PBEsol run on GaInB2Sb4 [No. 38] finished: volume of the unit cell (16 atoms) = 385.4 Å³
vdW-DF2 run on SiGeN2 [No. 31] finished: volume of the unit cell = 116.0 Å³, number of formula units Z = 2